HSE06 gives a neutral O interstitial in TlCdAsBr6 (space group P312) (27-atom cell) a calculated widest gap near the Fermi level of 2.341 eV and a calculated gap between filled and empty levels of 2.341 eV.
r2SCAN+D3(BJ) gives Cu substituting for Zn in ZnBr2 (space group P42/nmc) (1 in 8) a calculated widest gap near the Fermi level of 3.083 eV and a calculated gap between filled and empty levels of 0.000 eV.